{"formula": "amorphous (SiO2)0.75(BaO)0.25", "xc": "r²SCAN+rVV10", "remark": "a learned potential made the glass", "density [g/cm³]": 3.282, "elastic modulus (E) [GPa]": 60.118, "average coordination number of the cations": 4.889, "mean bond distance [Å]": 2.098, "formation energy [eV atom⁻¹]": -3.087}
{"formula": "Sr3Sc2O7", "sg": "I4/mmm, no. 139", "xc": "LAK", "density of states N(E) averaged over approximately EF ± 0.4 eV [states/eV per atom]": 0.921}
{"formula": "TlCoFe2Cl8", "sg": "P-1, no. 2", "xc": "r²SCAN+U+rVV10", "Vzz at the Tl nucleus [×10²¹ V/m²]": -10.2, "Tl-site field-gradient asymmetry parameter": 0.31, "Vzz at the Co nucleus [×10²¹ V/m²]": 8.38, "Co-site field-gradient asymmetry parameter": 0.28, "magnitude of the Co quadrupole coupling constant [MHz]": 85.1, "highest-frequency Co NQR line [MHz]": 18.1}
{"formula": "Ca2Mg3Al", "sg": "R-3m", "xc": "r2SCAN meta-GGA", "density [g/cm³]": 1.903, "mean nearest-neighbour distance [Å]": 3.195, "unit cell dimension a [Å]": 6.047, "unit cell dimension c [Å]": 14.89, "average Al-site bond length (6 nearest neighbors) [Å]": 3.034}
{"formula": "AgTaWO6", "sg": "P-31c, no. 163", "xc": "r2SCAN meta-GGA", "mean atoms-in-molecules (AIM) basin volume for Ag [Å³]": 18.3, "mean atoms-in-molecules (AIM) basin volume for Ta [Å³]": 9.2, "mean atoms-in-molecules (AIM) basin volume for W [Å³]": 8.7, "mean atoms-in-molecules (AIM) basin volume for O [Å³]": 13.8}
{"formula": "L12 MnZn3", "sg": "Pm-3m, no. 221", "xc": "OFR2", "remark": "not the ground state", "total magnetic moment per atom [μ_B/atom]": 0.70}
{"formula": "La4Re6O19", "sg": "I23, no. 197", "xc": "r2SCAN meta-GGA", "magnitude of the Re quadrupole coupling constant [MHz]": 312, "highest-frequency Re NQR line [MHz]": 86.6}
{"formula": "TlY(CO3)2", "sg": "C2/c, no. 15", "xc": "r2SCAN meta-GGA", "Vzz at the Tl nucleus [×10²¹ V/m²]": -4.84, "Tl-site field-gradient asymmetry parameter": 0.87, "Vzz at the Y nucleus [×10²¹ V/m²]": -5.52, "Y-site field-gradient asymmetry parameter": 0.69, "Vzz at the C nucleus [×10²¹ V/m²]": 2.84, "C-site field-gradient asymmetry parameter": 0.21}
{"formula": "La3Ni2Pd2Si4", "sg": "Immm", "xc": "r2SCAN meta-GGA", "product of resistivity and electron mean free path along the least favourable axis [×10⁻¹⁶ Ω m²]": 21.3}
{"formula": "Y6Cu2Ag", "sg": "Immm, no. 71", "xc": "r2SCAN meta-GGA", "mean atomic volume [A^3/atom]": 25.9}
{"formula": "Ti2Pd9Cu", "sg": "P4/mmm, no. 123", "xc": "r2SCAN meta-GGA", "calculated E_gap [eV]": 0.00}
{"formula": "FeB2", "sg": "Pnma, no. 62", "xc": "DFT (PBEsol)", "density [g/cm³]": 6.10}
{"formula": "(112) Ag2HgGeTe4 surface", "sg": "I-4, no. 82", "case": "top layer Te, then Ag2HgGe and, on the other side, top layer 3 Te, then Ag2HgGe", "xc": "r²SCAN+rVV10", "mean E_surf [J m-2]": 0.46, "average isotropic surface stress (positive = tensile) [N/m]": 0.0}
{"formula": "RbKCdH4", "sg": "Cmcm", "xc": "r2SCAN meta-GGA", "magnitude of the K quadrupole coupling constant [MHz]": 1.22, "highest-frequency K NQR line [MHz]": 0.649, "Vzz at the Cd nucleus [×10²¹ V/m²]": 2.84, "Cd-site field-gradient asymmetry parameter": 0.23}
{"formula": "Sc4Ru2PdGa", "sg": "R-3m", "case": "Ir substituting for Ru, 1 in 8", "xc": "r2SCAN meta-GGA", "density of states N(E) averaged over approximately EF ± 0.4 eV [states/eV per atom]": 0.469}
{"formula": "Li2UNbO6", "sg": "P2_1/c, no. 14", "xc": "r²SCAN+U shifted to the HSE06 gap", "energy at which direct absorption first reaches 1 per micrometre [eV]": 4.67, "calculated onset–gap separation (E_onset − E_gap) [eV]": 1.38, "energy at which direct absorption first reaches 10 per micrometre [eV]": 4.98, "linear absorption coefficient (direct transitions, 589 nm) [per μm]": 0.00, "ideal solar cell efficiency η (thickness L = 0.5 μm, direct absorption) [%]": 0.3}